Calculated properties

With r²SCAN, we obtain for La2Pt4AgAl3 (P-4m2) an imaginary part of the interband dielectric function at 0.5 eV of 90, an imaginary part of the interband dielectric function at 0.75 eV of 56, an imaginary part of the interband dielectric function at 1 eV of 35, an imaginary part of the interband dielectric function at 1.25 eV of 25, an imaginary part of the interband dielectric function at 1.5 eV of 17 and an imaginary part of the interband dielectric function at 2 eV of 13. With r²SCAN, we obtain for Hf3Cu2Al4 (C2/m) an imaginary part of the interband dielectric function at 0.5 eV of 37, an imaginary part of the interband dielectric function at 0.75 eV of 29, an imaginary part of the interband dielectric function at 1 eV of 27, an imaginary part of the interband dielectric function at 1.25 eV of 24, an imaginary part of the interband dielectric function at 1.5 eV of 20 and an imaginary part of the interband dielectric function at 2 eV of 17. Calculations on tetragonal Li1 Se5 Y4 (I4/m, No. 87) with r²SCAN yield an imaginary part of the interband dielectric function at 0.5 eV of 11, an imaginary part of the interband dielectric function at 0.75 eV of 21, an imaginary part of the interband dielectric function at 1 eV of 17, an imaginary part of the interband dielectric function at 1.25 eV of 5.5, an imaginary part of the interband dielectric function at 1.5 eV of 2.7 and an imaginary part of the interband dielectric function at 2 eV of 1.4. With r²SCAN, we obtain for orthorhombic B1 Be1 Mo1 W1 (Amm2, No. 38) an imaginary part of the interband dielectric function at 3 eV of 16 and an imaginary part of the interband dielectric function at 5 eV of 18.